1. Cs2Na2TiTe4 in C222: r2SCAN+rVV10 Ti quadrupolar coupling constant C$_Q$ (absolute value) 5.98 MHz, position of the highest-frequency peak in the titanium NQR spectrum 1.28 MHz, Te-site V$_{zz}$ 4.00 ×10²¹ V/m², η of the EFG at Te 0.80
2. Sc3ZnIn2 in P4/mmm: r²SCAN In quadrupolar coupling constant C$_Q$ (absolute value) 120 MHz, position of the highest-frequency peak in the indium NQR spectrum 20.0 MHz
3. C9H9ClN4O in P-1: r2SCAN+rVV10 Cl quadrupolar coupling constant C$_Q$ (absolute value) 68.3 MHz, position of the highest-frequency peak in the chlorine NQR spectrum 34.2 MHz
4. Na$_3$GaNp$_3$S$_8$ in R$\bar{3}$m, No. 166: r²SCAN Ga quadrupolar coupling constant C$_Q$ (absolute value) 2.55 MHz, position of the highest-frequency peak in the gallium NQR spectrum 1.27 MHz
5. La$_2$Co$_2$Ga in Immm, No. 71: r²SCAN Co quadrupolar coupling constant C$_Q$ (absolute value) 43.6 MHz, position of the highest-frequency peak in the cobalt NQR spectrum 8.88 MHz, Ga-site V$_{zz}$ 8.18 ×10²¹ V/m², η of the EFG at Ga 0.52, Ga quadrupolar coupling constant C$_Q$ (absolute value) 33.8 MHz, position of the highest-frequency peak in the gallium NQR spectrum 17.7 MHz
6. Ni2TiGa in P63/mmc: r²SCAN Ti quadrupolar coupling constant C$_Q$ (absolute value) 24.5 MHz, position of the highest-frequency peak in the titanium NQR spectrum 5.26 MHz, Ga-site V$_{zz}$ 12.2 ×10²¹ V/m², η of the EFG at Ga 0.00, Ga quadrupolar coupling constant C$_Q$ (absolute value) 50.4 MHz, position of the highest-frequency peak in the gallium NQR spectrum 25.2 MHz
7. La$_2$NiGeN in P2$_1$/m, No. 11: r²SCAN Ge quadrupolar coupling constant C$_Q$ (absolute value) 29.2 MHz, position of the highest-frequency peak in the germanium NQR spectrum 4.82 MHz, N-site V$_{zz}$ -0.54 ×10²¹ V/m², η of the EFG at N 0.19, N quadrupolar coupling constant C$_Q$ (absolute value) 0.267 MHz, position of the highest-frequency peak in the nitrogen NQR spectrum 0.213 MHz
8. V$_2$CrPd$_8$ in C2/m, No. 12: r²SCAN Cr quadrupolar coupling constant C$_Q$ (absolute value) 3.07 MHz, position of the highest-frequency peak in the chromium NQR spectrum 1.77 MHz
9. CuMnVS4 in Imma: r²SCAN Mn quadrupolar coupling constant C$_Q$ (absolute value) 7.71 MHz, position of the highest-frequency peak in the manganese NQR spectrum 2.21 MHz, V-site V$_{zz}$ -4.36 ×10²¹ V/m², η of the EFG at V 0.68, V quadrupolar coupling constant C$_Q$ (absolute value) 5.48 MHz, position of the highest-frequency peak in the vanadium NQR spectrum 1.12 MHz
10. Zn2CsAsH2 in Cmcm, #63: r²SCAN Zn quadrupolar coupling constant C$_Q$ (absolute value) 7.79 MHz, position of the highest-frequency peak in the zinc NQR spectrum 2.31 MHz, As-site V$_{zz}$ 3.69 ×10²¹ V/m², η of the EFG at As 0.03, As quadrupolar coupling constant C$_Q$ (absolute value) 27.7 MHz, position of the highest-frequency peak in the arsenic NQR spectrum 13.9 MHz
11. Ba$_3$NiSb$_2$O$_9$ in P$\bar{3}$m1, No. 164: r2SCAN+U Sb quadrupolar coupling constant C$_Q$ (absolute value) 61.1 MHz, position of the highest-frequency peak in the antimony NQR spectrum 18.3 MHz
12. RbCaAcCl6 in P-31c: r2SCAN+rVV10 Cl quadrupolar coupling constant C$_Q$ (absolute value) 4.75 MHz, position of the highest-frequency peak in the chlorine NQR spectrum 2.44 MHz